Formula  Symmetry  Case  Method  Remark  Result
Mg1 O6 Pt1 Sr3  #167  Li atom occupying a Sr lattice site (Li_Sr)  r²SCAN with HSE06 band edges  further charges may be stable  zero-phonon line for electron capture in charge state 0 3.62 eV; relaxation energy for electron capture in charge state 0 0.72 eV; ⟨ħω⟩ (e⁻ capture, initial q = 0) 67 meV; lower bound on the HR factor for electron capture at charge 0 10.7; classical nonradiative multiphonon (NMP) barrier for electron capture in charge state 0 2.92 eV; peak emission energy E_em for electron capture at charge 0 (if radiative) 2.90 eV
monoclinic ZrO2  -  Pt atom occupying a Zr lattice site (Pt_Zr)  r²SCAN with HSE06 band edges  -  zero-phonon line for electron capture in charge state -1 2.72 eV; relaxation energy for electron capture in charge state -1 2.48 eV; ⟨ħω⟩ (e⁻ capture, initial q = -1) 29 meV; classical nonradiative multiphonon (NMP) barrier for electron capture in charge state -1 0.01 eV
Al2 Ca1 O4  #11  N atom occupying an O lattice site (N_O), 2e (0.14, 0.25, 0.07)  r²SCAN with HSE06 band edges  further charges may be stable  zero-phonon line for electron capture in charge state 0 4.48 eV
MgNH  P6/m  Si on N's site, site 6k at 0.08 0.35 0.5  r²SCAN with HSE06 band edges  further charges may be stable  E_ZPL (hole capture, initial charge -1) 2.85 eV; structural relaxation energy after a defect of charge -1 captures a hole 0.85 eV; mean phonon energy of the q → q + 1 hole-capture transition with q = -1 67 meV; lower bound on the HR factor for hole capture at charge -1 12.6; peak photon energy emitted if hole capture by the -1 charge state is radiative 2.00 eV